DFT results

Calculations on Cr3TeI6Br (P3m1, no. 156) with r²SCAN+U+rVV10 yield an effective density of states in the valence band at 300 K of 1.2e+20 cm^-3, an energy separation to the next valence band of the same spin of 0.00 eV and a depth of the opposite-spin valence-band top below the VBM of 0.02 eV. Calculations on CrTeBr (P3m1) with r²SCAN+rVV10 yield an effective density of states in the valence band at 300 K of 3.5e+19 cm^-3, an energy separation to the next valence band of the same spin of 0.00 eV and a depth of the opposite-spin valence-band top below the VBM of 0.47 eV.